When RuIr (space group P-3m1) (-2% biaxial strain in the (0001) plane) is calculated with PBEsol, the mean Fermi velocity ⟨v$_{F}$⟩ is 5.341 10⁵ m/s, the elastic strain energy is 26.84 meV/atom and the mean biaxial stress (tension positive) is -16.30 GPa.

When Mn$_{2}$AlGe (space group I4mm) (uniaxial [110] strain of +2%, laterally clamped) is calculated with HSEsol, the mean Fermi velocity ⟨v$_{F}$⟩ is 3.706 10⁵ m/s, the elastic strain energy is 5.442 meV/atom and the applied uniaxial stress (σ > 0 for tension) is 6.694 GPa.